Simulation summary

According to r2SCAN+rVV10, the MnSb(10-10) [P63/mmc]/Zr3Al3C5(0001) [P63/mmc] interface has a work of separation of 1.61 J/m², a shortest distance across of 2.71 Å and a contact potential of 1.89 eV.

According to r2SCAN+rVV10, the PtGe(001) [Pnma]/Au(111) [Fm-3m] interface has a work of separation of 2.00 J/m², a shortest distance across of 2.42 Å and a contact potential of -0.527 eV.

According to r2SCAN+rVV10, the CaZn2As2(0001) [P-3m1]/Sb2Te3(0001) [R-3m] interface has a work of separation of 0.487 J/m², a shortest distance across of 2.83 Å and an interface dipole of 0.419 eV.

According to r2SCAN+rVV10, the MoS2(0001) [R3m]/CaPtF6(01-12) [R-3] interface has a work of separation of 0.23 J/m², a shortest distance across of 2.82 Å and an interface dipole of -0.13 eV.

At the r2SCAN+rVV10 level, the ThO2(111) (fluorite type)/V(110) interface (remark: this method failed a lab check: a work of adhesion's change between two substrates) shows a work of separation of 1.83 J/m², a work of adhesion (at most twice the metal's surface energy) of 1.83 J/m² and a contact angle of 112 degrees.

According to r2SCAN+rVV10, the Xe(100) [Fm-3m]/Cu2O(111) [Pn-3m] interface, lattice match 3 has a work of separation of 0.244 J/m², a shortest distance across of 2.68 Å and an interface dipole of -0.929 eV.

At the r2SCAN+rVV10 level, the NbIr(101) [P4/mmm]/AlGa3N4(010) [Cm] [wurtzite (11-20)] interface (remark: this method failed a lab check: work of separation) shows a work of separation of 3.00 J/m².

According to r2SCAN+rVV10, the Pt(100) [Fm-3m]/Bi2GeO5(110) [Cmc21] interface (remark: this method failed a lab check: work of separation) has a work of separation of 1.32 J/m².

According to r2SCAN+rVV10, F-43m NbFeSb(100) on Pm-3m SrTiO3(100) has a work of separation of 2.03 J/m², a shortest distance across of 1.81 Å and an interface dipole of -0.04 eV.

At the r2SCAN+rVV10 level, the W(110) [Im-3m]/Na(110) [Im-3m] interface shows a work of separation of 1.45 J/m², a shortest distance across of 2.97 Å and a contact potential of 2.05 eV.

At the r2SCAN+rVV10 level, R-3m B(01-12) on F-43m BeSe(110) shows a work of separation of 1.63 J/m², a shortest distance across of 1.81 Å and an interface dipole of 0.48 eV.

At the r2SCAN+rVV10 level, the CsICl2(11-20) [R-3m]/HfSiO4(101) [I41/amd] interface shows a work of separation of 0.69 J/m², a shortest distance across of 2.62 Å and an interface dipole of -0.44 eV.

According to r2SCAN+rVV10, the Fe3Al(110) [Fm-3m]/LiC(101) [Immm] interface (remark: this method failed a lab check: work of separation) has a work of separation of 1.28 J/m².

According to r2SCAN+rVV10, the SiGe(110) [F-43m]/Ar(111) [Fm-3m] interface, lattice match 2 has a work of separation of 0.0700 J/m², a shortest distance across of 3.67 Å and an interface dipole of 0.513 eV.

According to r2SCAN+rVV10, the ZrSi2(010) [Cmcm]/ThGe(100) [Fm-3m] interface has a work of separation of 2.47 J/m², a shortest distance across of 2.54 Å and a contact potential of 1.26 eV.

According to r2SCAN+rVV10, Sn(100) on ZrO2(100) (polar orthorhombic hafnia structure) (remark: this method failed a lab check: a work of adhesion's change between two substrates) has a work of separation of 0.54 J/m², a work of adhesion (at most twice the metal's surface energy) of 0.54 J/m² and a contact angle of 95 degrees.

At the r2SCAN+rVV10 level, the TaN(100) [Fm-3m]/HfO2(100) [Pca21] interface (remark: this method failed a lab check: work of separation) shows a work of separation of 2.46 J/m².

At the r2SCAN+rVV10 level, the NaCl(001) (rock salt type)/Ag(001) interface (remark: this method failed a lab check: a work of adhesion's change between two substrates) shows a work of separation of 0.39 J/m², a work of adhesion (at most twice the metal's surface energy) of 0.39 J/m² and a contact angle of 134 degrees.

According to r2SCAN+rVV10, Fm-3m Pd(111) on P6/mmm ThIr5(0001) has a work of separation of 4.39 J/m², a shortest distance across of 2.66 Å and a contact potential of -0.07 eV.

At the r2SCAN+rVV10 level, Fm-3m Ni(111) on P63mc CdSe(10-10) (remark: this method failed a lab check: work of separation) shows a work of separation of 1.47 J/m².

According to r2SCAN+rVV10, Fm-3m ThGe(100) on P63mc CdS(10-10) (remark: this method failed a lab check: work of separation) has a work of separation of 1.08 J/m².

According to r2SCAN+rVV10, P63/mmc Nb2AlC(0001) on Cmcm TiSi2(010) has a work of separation of 4.70 J/m², a shortest distance across of 2.56 Å and a contact potential of -0.479 eV.

According to r2SCAN+rVV10, the Zr3Te(110) [I-4]/Zr(0001) [P63/mmc] interface has a work of separation of 3.69 J/m², a shortest distance across of 2.81 Å and a contact potential of -0.83 eV.

According to r2SCAN+rVV10, the Sb2TeSe2(0001) [R3m]/Ba2SnO4(001) [I4/mmm] interface has a work of separation of 0.34 J/m² and a shortest distance across of 3.13 Å.

At the r2SCAN+rVV10 level, Fm-3m Ir(111) on Fm-3m Mg2Si(111) (remark: this method failed a lab check: work of separation) shows a work of separation of 2.61 J/m².

At the r2SCAN+rVV10 level, P63/mmc Ti2AlN(0001) on P63/mcm Mn5Ge3(11-20) shows a work of separation of 4.03 J/m², a shortest distance across of 2.44 Å and a contact potential of 0.276 eV.

According to r2SCAN+rVV10, P4/mmm TiAl(110) on I4/mmm ZrH2(101) has a work of separation of 2.62 J/m², a shortest distance across of 1.89 Å and a contact potential of 0.34 eV.

According to r2SCAN+rVV10, the SiO2(001) [P41212]/GeS(001) [Pnma] interface has a work of separation of 1.24 J/m², a shortest distance across of 1.86 Å and an interface dipole of 2.21 eV.

At the r2SCAN+rVV10 level, the GeO2(10-10) [P3121]/ZrO2(210) [Pca21] interface shows a work of separation of 2.70 J/m², a shortest distance across of 1.76 Å and an interface dipole of 2.70 eV.

At the r2SCAN+rVV10 level, bilayer GeS shows a work of separation of 0.454 J/m², a shear stiffness of 42.4 GPa/nm and a gap between the layers' outermost nuclei of 2.640 Å.

At the r2SCAN+rVV10 level, the InF3(01-12) [R-3c]/MoS2(0001) [R3m] interface shows a work of separation of 0.292 J/m², a shortest distance across of 2.86 Å and an interface dipole of 0.213 eV.

At the r2SCAN+rVV10 level, the SiC(110) [F-43m]/NaHF2(11-20) [R-3m] interface shows a work of separation of 2.61 J/m², a shortest distance across of 1.09 Å and an interface dipole of 2.52 eV.